Calculated properties

Compound & Space group & Method & Result \\
\hline
TiInO3 & R3c, rhombohedral & DFT (PBE) & unit cell volume (hexagonal axes) 361.1 Å³; number of formula units Z 6 \\
TaAu6Ni & P4/mmm, tetragonal & DFT (r2SCAN) & unit cell volume 133.9 Å³; number of atoms in the cell 8 \\